Computed values

Within r²SCAN shifted to the HSE06 gap, BiAgLi2F6 in R3 is found to have a threshold energy for direct absorption of 1 per micrometer of 5.74 eV, a calculated optical absorption onset relative to Eg of 0.42 eV, a threshold energy for direct absorption of 10 per micrometer of 6.01 eV, an α_dir(589 nm) of 0.00 per μm and an ideal solar conversion efficiency of a 0.5 micron thick PV cell without phonon-assisted absorption of 0.0 %. Within r²SCAN+rVV10, C12H8B2Br2O2 in P21/c is found to have an energy above the hull (EAH) of 257 meV/atom, a cohesive energy of 5.32 eV per atom and a theoretical density of 2.13 g/cc. MnFe8 in I4/mmm was studied in r2SCAN, where its theoretical density equals 7.79 g/cc. LiHfSe2 in P-3m1 was studied in PBEsol, where its density of electronic states g(E) within roughly 0.4 eV on either side of the Fermi level equals 0.351 states/eV per atom and its max. Γ phonon freq. (computed cell) equals 322.7 cm^-1. Within r2SCAN, the (101) surface of Sc3P2 in Pnma (ending in Sc over Sc and ScP2) is found to have a surface energy σ of 1.4 J/m^2. Within r2SCAN, InZnY4 in P4/mmm is found to have a worst-axis ρ0λ of 141 ×10⁻¹⁶ Ω m². Within rev-vdW-DF2, L12-ordered IrMn3 is found to have a formation energy of -0.2 eV per atom. Within SCAN+rVV10, Ba2LuTaO6 in Fm-3m is found to have an atomic volume of 15 Å^3/atom. Zn2PtTi5 in I4/mmm was studied in r2SCAN, where its average Ti Bader charge equals 0.91 e, its average Pt Bader charge equals -2.60 e and its average Zn Bader charge equals -0.99 e. Within r²SCAN+rVV10, BiAgFr2I6 in Fm-3m is found to have a highest nuclear quadrupole resonance frequency of iodine of 231 MHz. Cu6CoO8 in Fm-3m was studied in r²SCAN+U, where its atomic volume equals 12 Å^3/atom. ICl2 in P1 was studied in r²SCAN+rVV10 shifted to the HSE06 gap, where its n(0) equals 2.20, its high-frequency dielectric constant equals 4.86, its real part of the complex refractive index at 589 nm equals 2.42, its long-wavelength birefringence equals 0.591, its refractive-index anisotropy at 589 nm equals 0.810 and its threshold energy for direct absorption of 1 per micrometer equals 2.73 eV. Within HSE06, Pu2TeCl2 in R-3m is found to have a calculated band gap of 0.5 eV. Within r2SCAN, AuAgSc2 in P4/mmm is found to have a CIE L* of 64, a CIE a* of 16, a CIE 1976 b* coordinate of 0.00 and a CIE 1976 a,b chroma of 16. Mn4FeO8 in C2/m was studied in r²SCAN+U, where its average atomic basin volume of manganese from Bader analysis equals 8.1 Å³, its average atomic basin volume of iron from Bader analysis equals 7.7 Å³ and its average atomic basin volume of oxygen from Bader analysis equals 13.9 Å³. Within r²SCAN+rVV10, Ba2HfS4 (001) [I4/mmm] with a SrSiO3 (11-1) [C2/c] overlayer is found to have a work of interfacial separation of 0.476 J/m^2, a minimum interfacial distance of 2.54 Å and an interface dipole potential of 0.147 eV. Within r²SCAN+rVV10 shifted to the HSE06 gap, Cs2Dy2HfS6 in C2/m (remark: 4f levels left out) is found to have a threshold energy for direct absorption of 1 per micrometer of 3.62 eV, a calculated optical absorption onset relative to Eg of 0.71 eV, a threshold energy for direct absorption of 10 per micrometer of 3.81 eV, an α_dir(589 nm) of 0.00 per μm and an ideal solar conversion efficiency of a 0.5 micron thick PV cell without phonon-assisted absorption of 0.8 %. Within PBEsol, ScHfTaO6 in P42nm (+4.5% uniaxial strain along [100], other dimensions held) is found to have a lowest q = 0 optical phonon frequency ν_opt (minus sign if imaginary) of 54.22 cm^-1, an average electronic part of the relative permittivity of 5.121 and an isotropically averaged refractive index n(λ → ∞) of 2.263. Within r2SCAN, Pt7Bi in Fm-3m is found to have a wavelength of the reflectance dip of 480 nm and a dip reflectance of 56 %. Sc2FePt9 in P4/mmm was studied in r2SCAN, where its electron occupation of the 3d subshell per scandium atom equals 1.8, its Sc 3d-band center vs. EF (occupied states) equals -3.16 eV, its electron occupation of the 3d subshell per iron atom equals 6.3, its Fe 3d-band center vs. EF (occupied states) equals -4.24 eV, its electron occupation of the 5d subshell per platinum atom equals 9.0 and its Pt 5d-band center vs. EF (occupied states) equals -3.48 eV. cobalt(II) fluorosulfate (CoS2O6F2) in P-3 was studied in r²SCAN+U+rVV10, where its Vzz(Co) equals 9.55 ×10²¹ V/m², its asymmetry parameter η of the Co EFG tensor equals 0.00, its absolute value of the nuclear quadrupole coupling constant of cobalt equals 97.0 MHz, its highest nuclear quadrupole resonance frequency of cobalt equals 20.8 MHz, its Vzz(S) equals 7.99 ×10²¹ V/m² and its asymmetry parameter η of the S EFG tensor equals 0.00. RuVTa in P4/nmm was studied in r2SCAN, where its Vzz(Ta) equals 8.99 ×10²¹ V/m², its asymmetry parameter η of the Ta EFG tensor equals 0.00, its absolute value of the nuclear quadrupole coupling constant of tantalum equals 689 MHz, its highest nuclear quadrupole resonance frequency of tantalum equals 148 MHz, its Vzz(V) equals 0.13 ×10²¹ V/m² and its asymmetry parameter η of the V EFG tensor equals 0.00. Within r²SCAN + SOC, electrons in Hg3K2Ge2S8 in C2 is found to have a peak relaxation-time-normalized power factor at 300 K of 2.9 ×10¹⁰ W/(m K² s), a peak relaxation-time-normalized power factor at 600 K of 7.6 ×10¹⁰ W/(m K² s) and a peak relaxation-time-normalized power factor at 900 K of 13 ×10¹⁰ W/(m K² s). BaRh2P2 in I4/mmm was studied in HISS (remark: without LO-TO splitting), where its highest Γ-point phonon frequency equals 427 cm^-1.